Computed values

- Rh2H3 (R-3c): r2SCAN meta-GGA density 9.37 g/cm³, energy above competing phases 90 meV/atom, cohesive energy 3.51 eV/atom, states at Fermi level 0.45 per eV per atom
- amorphous Ge15P12Se73: r2SCAN+rVV10 (remark: a learned potential made the glass) density 4.039 g/cm³, Young's modulus 13.9 GPa, mean coordination 2.43, mean bond length 2.347 Å, formation energy -0.0671 eV/atom
- S1 Se1 V1 (R-3m, rhombohedral): r2SCAN+rVV10 density 4.65 g/cm³
- Al2 Ir2 La1 (P4/nmm, tetragonal): r2SCAN meta-GGA density 10.15 g/cm³, energy above competing phases -18 meV/atom, cohesive energy 6.04 eV/atom, states at Fermi level 0.41 per eV per atom